DFT results

Formula & Symmetry & Theory & Result \\
\hline
KLiTe & P4/nmm & r²SCAN & conventional cell volume (Z = 2) 180.4 Å³ \\
PtGeNiSi₃ & Pm & GGA-PBEsol & unit cell volume 178.7 Å³; number of atoms in the cell 12 \\
ZrNbCAs & P3̄m1 & r²SCAN & volume of the conventional unit cell 122.6 Å³; number of formula units Z 2; volume per atom 15.33 Å³ \\
LaRu3B2 & P6/mmm & GGA-PBEsol & volume of the conventional unit cell (Z = 1) 79.74 Å³ \\
C₁₂H₁₄O₃ & P1̄ & r²SCAN+rVV10 & volume of the unit cell (58 atoms) 502.9 Å³ \\
pyrite-type SiN₂ & - & non-SCC DFTB (tight binding) & cell volume V 105.4 Å³; number of atoms in the cell 12 \\
SrPt₂As & I4̄2d & GGA-PBEsol & unit cell volume (Z = 4) 415.8 Å³ \\
ZrIr₄Sn₆ & I4̄2m & PET-OMAD-S (machine-learned potential) & unit cell volume (Z = 2) 457.3 Å³ \\
Sr₂SbI & R3̄m & PET-OMAD-S (machine-learned potential) & volume of the conventional unit cell (hexagonal axes) 458.2 Å³; number of formula units Z 3 \\
La2AuO2F3 & P-3m1 & HSE06 & unit-cell volume (Z = 1) 129.0 Å³ \\
TlCuO & I4/m & r²SCAN+U & cell volume 481.9 Å³; number of atoms in the cell 24 \\
LuZr2B6 & R-3m & PET-OMAD-S (machine-learned potential) & conventional cell volume (hexagonal axes, 27 atoms) 276.3 Å³ \\
ReNiSn & P4̄3m & r²SCAN & volume of the conventional unit cell 201.5 Å³; number of formula units Z 4 \\
Hg5SeTe4 & R3m & PBE+D3 & conventional cell volume (hexagonal axes, 30 atoms) 1023 Å³; volume per atom 34.11 Å³ \\
Mg₅ZnO₆ & P31m & SevenNet-l3i5 (machine-learned potential) & cell volume V 147.3 Å³; number of formula units Z 1 \\
VPd₁₅Ga₂Al₂ & P4/mmm & GGA-PBE & cell volume V 298.2 Å³; number of formula units Z 1 \\
Hf₂ZrGeO₈ & P4̄m2 & GGA-PBEsol & conventional cell volume (12 atoms) 128.6 Å³ \\
Gd₂CoAl₄Si₂ & I4/mmm & GGA-PBEsol & unit cell volume 319.8 Å³; number of formula units Z 2 \\
pyrargyrite Ag₃SbS₃ & - & r²SCAN & unit-cell volume (hexagonal axes) 958.0 Å³; number of atoms in the cell 42 \\
KSc2Ta3N6 & P-6m2 & r²SCAN & cell volume 139.8 Å³; number of formula units Z 1; volume per atom 11.65 Å³ \\
Ta2O5 & Cmmm & SevenNet-0 (machine-learned potential) & cell volume 198.0 Å³; number of formula units Z 2 \\
rutile GeO₂ & - & PBE+D3(BJ) & cell volume 57.51 Å³; number of formula units Z 2 \\
BaSrAgBi & F-43m & r²SCAN & unit cell volume (Z = 4) 557.9 Å³ \\
Ca₂YC₆ & I4/mmm & r²SCAN & volume of the conventional unit cell 268.7 Å³; number of formula units Z 2 \\
MgNb₂Rh₃ & P4/mmm & r²SCAN & cell volume V 92.49 Å³; number of atoms in the cell 6 \\
Sr₂MgAg₄Ge₃ & P4̄m2 & r²SCAN & cell volume V 221.2 Å³; number of formula units Z 1; volume per atom 22.12 Å³ \\
Hg2Zn3S2Te3 & Imm2 & r²SCAN & volume of the conventional unit cell 544.8 Å³; number of formula units Z 2 \\
RbCmS₂ & P6₃/mmc & r²SCAN+rVV10 & volume of the conventional unit cell (8 atoms) 225.0 Å³; volume per atom 28.13 Å³ \\
Sn2GeRuS4 & P1 & r²SCAN & cell volume (8 atoms) 177.3 Å³ \\
ZnBeTe₂ & I4̄2d & r²SCAN & unit cell volume 406.7 Å³; number of atoms in the cell 16 \\
Tl4TeO5 & I4/m & r²SCAN+rVV10 & unit cell volume (Z = 2) 357.8 Å³ \\
Co₇CuNi₂ & P3m1 & MACE-MPA-0 (machine-learned potential) & unit cell volume (10 atoms) 110.1 Å³ \\